Calculated properties

compound  space group  system  functional  remark  γ_surf [J/m2]
copper cadmium phosphide CuCdP  F-43m  (211) slab  r²SCAN  perhaps lowered by a distortion  0.36
Mn2HgGa intermetallic  P4/mmm  (103) slab  r²SCAN  -  0.97
CsNO3  R3m  (12-32) surface  r2SCAN+rVV10  -  0.28
thallium platinum chloride Tl2PtCl6  Fm-3m  (111) slab, 11.2 Å slab  GGA-PBEsol  -  0.06
Sr2PtZn intermetallic  Amm2  (010) slab, 6.7 Å slab  GGA-PBEsol  -  0.72
LiPdGa2 intermetallic  Fm-3m  (110) slab  r²SCAN  -  0.80
Ti5AlPb2 intermetallic  I4/mcm  (101) slab, 11.6 Å slab  HSE  doubtful: it includes the strain energy of another functional's geometry  1.63
CoPt3  I4/mmm  (100) surface, 7.6 Å film  BEEF-vdW  doubtful: it includes the strain energy of another functional's geometry  1.95
niobium oxide Nb3O  R-3c  (10-14) slab  r²SCAN  -  2.09
Al2CuPN4  I-4  (101) slab  r2SCAN+rVV10  -  2.52
FeSi-type SnRh  -  (201) slab  r²SCAN  -  1.17
ScRh3Si7  R-3c  (0001) surface, ending in half a plane of Sc over 3 Si  r²SCAN  -  1.59